{"compound": "Ti6BSb2", "space_group": "P-62m", "method": "r2SCAN meta-GGA", "remark": "metallic, and in good metals electrons carry most of the heat", "bulk-to-shear modulus ratio": 1.65, "longitudinal sound velocity [km/s]": 6.30, "shear-wave speed cs [km/s]": 3.64, "average acoustic velocity [km/s]": 4.04, "θD [K]": 471, "theoretical minimum κL [W/(m K)]": 1.2}
{"compound": "Cu2HfTe3", "space_group": "C2/m", "system": "Hf vacancy, in the growth that favours it most", "method": "r2SCAN with HSE06 band edges", "remark": "further charges may be stable", "E_f(q = 0, EF = E_VBM) [eV]": 1.31, "E_f(q = -1, EF = E_VBM) [eV]": 1.50, "E_f(q = -3, EF = E_VBM) [eV]": 2.27, "E_f(q = -4, EF = E_VBM) [eV]": 3.46}
{"compound": "Ca2PdSi2", "space_group": "C2/m", "method": "r2SCAN meta-GGA", "450 nm reflectance [%]": 41, "550 nm reflectance [%]": 40, "633 nm reflectance [%]": 40, "650 nm reflectance [%]": 40}
{"compound": "Fe7Pt2Co5", "space_group": "P4/mmm", "system": "under 3 GPa", "method": "SevenNet-0 (machine-learned potential)", "average volume per atom [Å³/atom]": 11.6}
{"compound": "Mg2NiH4", "space_group": "Imm2", "method": "r2SCAN meta-GGA", "theoretical bandgap [eV]": 0.60, "measured": "Mg2NiH4 (low-temperature monoclinic, C2/c): band gap 1.68 eV (powder, resistivity and reflection)"}
{"compound": "Na2TlAs", "space_group": "P21/m", "system": "neutral Na_i, 32-atom cell, chemical potentials of the pure elements", "method": "MS0", "remark": "doubtful: it includes the strain energy of another functional's geometry", "formation energy E_f [eV]": 0.42}
{"compound": "Cs2HgSnCl6", "space_group": "Fm-3m", "method": "HSE06 hybrid DFT", "theoretical bandgap [eV]": 1.18}
{"compound": "RuPd2In3", "space_group": "P4/mmm", "method": "r2SCAN meta-GGA", "450 nm reflectance [%]": 43, "550 nm reflectance [%]": 42, "633 nm reflectance [%]": 57, "650 nm reflectance [%]": 59}
{"compound": "YScSe3", "space_group": "C2/m", "system": "Br_Se, 4i site at (0.25, 0, 0.74), under the growth conditions most favorable for the defect", "method": "r2SCAN+rVV10 with HSE06 band edges", "defect formation enthalpy with the Fermi energy at midgap [eV]": -0.35}
{"compound": "rhombohedral perovskite lanthanum cobalt oxide", "system": "neutral V_La, 40-atom simulation cell", "method": "GGA-PBEsol", "remark": "doubtful: the moment doesn't fit the electron count, so bands are partly filled on this k-mesh", "DOS within ~0.4 eV of EF [states/eV per atom]": 0.669, "spin polarization near the Fermi level [%]": -57.31, "net spin magnetization integrated over the cell [μ_B]": 12.16, "maximum site-projected spin moment [μ_B]": 1.324}
{"compound": "Ag3Al5S9", "space_group": "P1", "system": "(100)-oriented surface", "method": "r2SCAN+rVV10", "surface energy σ [J/m2]": 0.35}
{"compound": "MgBeSn2As4", "space_group": "I-4", "method": "r2SCAN and r2SCAN+rVV10", "remark": "signs depend on the cell's orientation", "r63 (ionic) [pm/V]": 0.46, "r41 (ionic) [pm/V]": 0.83, "r51 (ionic) [pm/V]": -0.01, "r13 (ionic) [pm/V]": 0.07}
{"compound": "theta-aluminium oxide", "system": "N_O-F_O complex", "method": "HSE06 hybrid DFT", "remark": "shallow levels aren't counted", "highest stable charge state [e]": 2, "lower limit of the stable charge-state range [e]": -2}
{"compound": "Li3TaSe4", "space_group": "I-42m", "method": "DFT-LDA", "E_f [eV/atom]": -0.97}
{"compound": "zirconium carbosulfide MAX phase", "system": "(0001)-oriented surface", "method": "r2SCAN meta-GGA", "electron work function [eV]": 5.11}
{"compound": "BaRuPoO6", "space_group": "P312", "method": "r2SCAN meta-GGA", "n(O 2p) per atom summed over filled states": 4.9, "occupied O 2p band center relative to the valence band maximum [eV]": -3.09}
{"compound": "In3Ga3AlAs7", "space_group": "R3m", "method": "PET-MAD-S 1.6 (machine-learned potential)", "E_f [eV/atom]": -0.41}
{"compound": "Nb2CrFe3", "space_group": "P63/mmc", "method": "r2SCAN meta-GGA", "incompressibility [GPa]": 173}
{"compound": "Pb3SI3Br", "space_group": "P21/m", "method": "HSE06 hybrid DFT", "high-frequency dielectric constant": 6.41, "optical refractive index": 2.53, "Δn": 0.165, "optical reflectivity at photon energies below Eg": 0.188, "optical polarizability [Å³ per formula unit]": 42.8}
{"compound": "CdRhPdZn", "space_group": "F-43m", "method": "SCAN+rVV10", "E_f [eV/atom]": -0.33}
{"compound": "TiBr3 (titanium tribromide)", "space_group": "P-1", "method": "r2SCAN+U+rVV10", "energy above the convex hull [meV/atom]": 0.0, "ρ [g/cm³]": 4.17, "measured": "TiBr3 (rhombohedral, R-3): density 4.24 g/cm³ (X-ray diffraction)"}
{"compound": "ordered RhSn0.5Ge0.5", "space_group": "Pmmn", "method": "r2SCAN meta-GGA", "n(Ge 4s) per atom summed over filled states": 1.4, "occupied Ge 4s band centre relative to EF [eV]": -9.44, "n(Ge 4p) per atom summed over filled states": 2.5, "occupied Ge 4p band centre relative to EF [eV]": -4.17}
{"compound": "K2Ca2Si2O7", "space_group": "P63/mmc", "method": "r2SCAN+rVV10", "magnetization M [Bohr magnetons per atom]": 0.00}
{"compound": "RaN2", "space_group": "C2/c", "method": "r2SCAN meta-GGA", "highest phonon frequency ω_max [cm^-1]": 1538, "mean phonon frequency [cm^-1]": 332, "Debye temperature ΘD based on the mean phonon frequency ⟨ω⟩ [K]": 637, "max. phononic bandgap width [cm^-1]": 1024, "vibrational energy at 0 K [meV/atom]": 61.8, "constant-volume specific heat capacity at 298 K [J/g·K]": 0.241}